Calculations on Cu<sub>6</sub>MnGe<sub>2</sub> (C2/m) with r²SCAN yield a manganese 3d density of states at the Fermi energy per eV per manganese atom of 0.42, a copper 3d density of states at the Fermi energy per eV per copper atom of 0.11, a germanium 4s density of states at the Fermi energy per eV per germanium atom of 0.043 and a germanium 4p density of states at the Fermi energy per eV per germanium atom of 0.48.

With GGA-PBEsol, we obtain for WVN (Imma) a calculated energy band gap of 0.00 eV.

With r²SCAN, we obtain for AlRhRuZr (F-43m) a solar energy absorption of an opaque layer of 48 %, a fraction of daylight transmitted by a 10-nm-thick film of 30 % and an average imaginary part of the interband relative permittivity (800–2500 nm) of 34.

Calculations on barium tantalum oxynitride (P4/mmm) with r2SCAN+rVV10 yield a net magnetization of 0.00 μ_B/atom.